DFT results

As2GaNi7Te2 in I4/mmm
functional: r2SCAN
hyperbolic window width: 0.26 eV
mean imaginary part of the interband dielectric function from 800 to 2500 nm: 49

Ni4Sn2YZn in R-3m
functional: r2SCAN
hyperbolic window width: 0.00 eV
mean imaginary part of the interband dielectric function from 800 to 2500 nm: 31